{"formula": "Sc5Mg4Ga", "sg": "P4/mmm", "xc": "r2SCAN meta-GGA", "electrons per atom (filled shells, Sc 3d)": 2.0, "band centre from the Fermi level (filled shells, Sc 3d) [eV]": -1.03, "electrons per atom (filled shells, Ga 4s)": 1.3, "band centre from the Fermi level (filled shells, Ga 4s) [eV]": -6.42, "electrons per atom (filled shells, Ga 4p)": 2.7, "band centre from the Fermi level (filled shells, Ga 4p) [eV]": -2.23}
{"formula": "NaBiSn2Br8", "sg": "P2/m", "xc": "r2SCAN+rVV10", "electrons per atom (filled shells, Br 4p)": 5.4, "band centre from the valence band top (filled shells, Br 4p) [eV]": -2.46}
{"formula": "Sr2SnBi4", "sg": "I4/mmm", "xc": "r2SCAN+rVV10", "electrons per atom (filled shells, Bi 6p)": 3.6, "band centre from the Fermi level (filled shells, Bi 6p) [eV]": -2.37}
{"formula": "Ce4Rh4Si3", "sg": "C2/c", "xc": "r2SCAN meta-GGA", "electrons per atom (filled shells, Si 3p)": 2.8, "band centre from the Fermi level (filled shells, Si 3p) [eV]": -2.97}